formula & symmetry & method & result \\
\hline
thallium copper selenide TlCu2Se3 & Cc, #9 & HSE06 hybrid DFT & cell volume V (24 atoms) 568.8 Å³ \\
B2 Ca1 O4 & C2/c, #15 & r2SCAN meta-GGA & unit cell volume 922.3 Å³; number of atoms in the cell 84 \\
F3 Mo1 Na3 O3 & R3, #146 & DFT (PBE) & unit cell volume (hexagonal axes, Z = 3) 417.3 Å³; volume per atom 13.91 Å³ \\
barium nickel tantalum oxide Ba3NiTa2O9 & P-3m1, #164 & r2SCAN meta-GGA & conventional cell volume (Z = 1) 203.4 Å³; volume per atom 13.56 Å³ \\
Ni2RhAl5 & Imm2 & r2SCAN meta-GGA & volume of the unit cell (Z = 2) 209.9 Å³ \\
Al1 Ga1 In2 N2 P2 & Amm2, #38 & PBEsol+D3 & unit-cell volume 278.8 Å³; number of formula units Z 2 \\
CsCl-type TmAu & Pm-3m, #221 & MS2 & volume of the unit cell 42.76 Å³; number of atoms in the cell 2 \\
Ac3PuO7 & Cmcm & r2SCAN+U & unit cell volume 770.4 Å³; number of atoms in the cell 44; volume per atom 17.51 Å³ \\
Ag2In & Cmcm & r2SCAN meta-GGA & conventional cell volume (Z = 4) 227.1 Å³ \\
platinum nitride PtN2 & Pa-3, #205 & PET-OMat-S (machine-learned potential) & unit cell volume (Z = 4) 114.3 Å³; volume per atom 9.525 Å³ \\
ZnScAsSe & R3m & HSE06 hybrid DFT & volume of the unit cell (hexagonal axes, 12 atoms) 311.8 Å³ \\
magnesium cobalt titanium oxide MgCo2TiO6 & R3, #146 & r2SCAN+U & cell volume (hexagonal axes, 30 atoms) 277.8 Å³ \\